formula & space group & method & remark & mean electronic relative permittivity & long-wavelength refractive index (mean over directions) \\
\hline
tetragonal Ag₂O₄U & I4/mmm, tetragonal & DFT (PBEsol) & doubtful & 6.547 & 2.559 \\
LiCuInAlS4 & I-4 & DFT (PBEsol) & - & 6.288 & 2.508 \\